Computed values

FeCo8 in I4/mmm
functional: DFT (r2SCAN)
bulk modulus B0: 203 GPa

SrRhTeO6 in P312
functional: DFT (r2SCAN)
bulk modulus B0: 104 GPa

filled skutterudite CeRu₄As₁₂
functional: DFT (r2SCAN)
bulk modulus B0: 137 GPa

orthorhombic TmNiGe₂ in #63
functional: DFT (r2SCAN)
bulk modulus B0: 114 GPa

SrMnNiGe2 in I-4m2
functional: DFT (r2SCAN)
bulk modulus B0: 73 GPa

orthorhombic Ca₂Co₅B₄ in #69
functional: DFT (r2SCAN)
bulk modulus B0: 169 GPa

Ti2NbV in Fm-3m
functional: DFT (r2SCAN)
bulk modulus B0: 95 GPa

orthorhombic Zr₄Ru₃Pd in #47
functional: DFT (r2SCAN)
bulk modulus B0: 179 GPa

AgCd2AlS4 in Pmn21
functional: r2SCAN+rVV10
bulk modulus B0: 67 GPa

tetragonal SrVO₃ in #127
functional: r2SCAN+U
bulk modulus B0: 178 GPa

Li24TiNb7O32 in Cm
functional: DFT (r2SCAN)
bulk modulus B0: 103 GPa

ScRhAl in Imma
functional: DFT (r2SCAN)
bulk modulus B0: 140 GPa

orthorhombic Zr₃PdGa₃ in #63
functional: DFT (r2SCAN)
bulk modulus B0: 131 GPa

monoclinic CdCo₂S₃ in #9
functional: DFT (r2SCAN)
bulk modulus B0: 68 GPa

monoclinic Y₁₀PN in #10
functional: PET-MAD-S 1.6 (machine-learned potential)
bulk modulus B0: 44 GPa

VCr3Rh4 in I4/mmm
functional: DFT (r2SCAN)
bulk modulus B0: 192 GPa